DFT results

crystal  symmetry  theory  result
CoUO4  Imma  r²SCAN+U  Co-site μ_spin magnitude (incl. SOC) 2.56 Bohr magnetons
LiTlPuBr₆  P3̄1c, #163  r²SCAN+rVV10  Pu-site μ_spin magnitude (incl. SOC) 3.82 Bohr magnetons; net spin magnetic moment including spin–orbit interaction 3.86 μB per formula unit